Calculated properties

Calculations on tetragonal NiReF<sub>6</sub> (space group I4/m) with PBE+U yield a volume of the conventional unit cell of 242.6 Å³ and a number of atoms in the cell of 16. Calculations on Al2PAs (space group P3m1) with r²SCAN yield a volume of the conventional unit cell (8 atoms) of 173.2 Å³. With GGA-PBEsol, we obtain for monoclinic Y<sub>2</sub>GeSiO<sub>7</sub> (space group Cm) a volume of the conventional unit cell (22 atoms) of 296.3 Å³. Calculations on Zr4InAl (space group P-6m2) with GGA-PBEsol yield a volume of the conventional unit cell (6 atoms) of 124.9 Å³. Calculations on ZrNi4Ge2 (space group P42/mnm) with LDA yield a volume of the conventional unit cell (Z = 2) of 176.7 Å³. With HSE, we obtain for monoclinic K<sub>2</sub>AuCuTe<sub>2</sub> (space group C2/m) a volume of the conventional unit cell of 444.9 Å³ and a number of formula units Z of 2. Calculations on orthorhombic VCu (space group Cmmm) with r²SCAN yield a volume of the conventional unit cell of 247.2 Å³ and a number of formula units Z of 10. With r²SCAN, we obtain for orthorhombic Y<sub>2</sub>Cu<sub>3</sub>Si (space group Fmmm) a volume of the conventional unit cell (Z = 8) of 884.2 Å³ and a volume per atom of 18.42 Å³. Calculations on tetragonal AcOCl (space group P4/nmm) with r²SCAN yield a volume of the conventional unit cell of 129.4 Å³ and a number of formula units Z of 2. Calculations on orthorhombic LaWFe<sub>11</sub> (space group Imm2) with r²SCAN yield a volume of the conventional unit cell of 360.1 Å³ and a number of atoms in the cell of 26. Calculations on monoclinic C<sub>15</sub>H<sub>13</sub>N<sub>3</sub> (space group P2<sub>1</sub>) with r2SCAN+rVV10 yield a volume of the conventional unit cell (62 atoms) of 580.9 Å³ and a volume per atom of 9.370 Å³. With r²SCAN, we obtain for rhombohedral Mg<sub>4</sub>Zn<sub>3</sub>Se<sub>5</sub>Te<sub>2</sub> (space group R3m) a volume of the conventional unit cell (hexagonal axes, 42 atoms) of 891.2 Å³.